Cs2ThO3 (C2/m); r²SCAN shifted to the HSE06 gap; photon energy at which the direct absorption coefficient reaches 1 μm⁻¹ 4.73 eV; computed onset–gap separation (E_onset − E_gap) 0.35 eV; photon energy at which the direct absorption coefficient reaches 10 μm⁻¹ 5.73 eV; direct contribution to the absorption coefficient at 589 nm 0.00 per μm; η_max of an ideal 0.5 μm thick solar cell (direct transitions only) 0.0 %
C₁₂H₁₀Br₂N₂Zn (No. 2); r²SCAN+rVV10 shifted to the HSE06 gap; photon energy at which the direct absorption coefficient reaches 1 μm⁻¹ 3.26 eV; computed onset–gap separation (E_onset − E_gap) 0.00 eV; photon energy at which the direct absorption coefficient reaches 10 μm⁻¹ 3.35 eV; direct contribution to the absorption coefficient at 589 nm 0.00 per μm; η_max of an ideal 0.5 μm thick solar cell (direct transitions only) 2.4 %
alpha-MnB₂O₄; r²SCAN+U shifted to the HSE06 gap; photon energy at which the direct absorption coefficient reaches 1 μm⁻¹ 6.28 eV; computed onset–gap separation (E_onset − E_gap) 0.24 eV; photon energy at which the direct absorption coefficient reaches 10 μm⁻¹ 7.26 eV; direct contribution to the absorption coefficient at 589 nm 0.00 per μm; η_max of an ideal 0.5 μm thick solar cell (direct transitions only) 0.0 %
kutnahorite (CaMn(CO₃)₂); r²SCAN+U shifted to the HSE06 gap; photon energy at which the direct absorption coefficient reaches 1 μm⁻¹ 5.73 eV; computed onset–gap separation (E_onset − E_gap) 0.15 eV; photon energy at which the direct absorption coefficient reaches 10 μm⁻¹ 5.97 eV; direct contribution to the absorption coefficient at 589 nm 0.00 per μm; η_max of an ideal 0.5 μm thick solar cell (direct transitions only) 0.0 %